{"compound": "Ti₄ZnN₂", "space_group": "No. 194", "method": "r²SCAN", "ρ_calc [g/cm3]": 5.30, "signed distance to the hull of all other phases (positive above) [meV atom⁻¹]": 52, "cohesive energy E_c [eV/atom]": 5.49, "DOS at the Fermi level [per eV per atom]": 0.45}